Calculations on hexagonal FeGe (P6/mmm, hexagonal) with DFT (r2SCAN) yield a unit-cell volume (Z = 3) of 88.50 Å³ and a volume per atom of 14.75 Å³.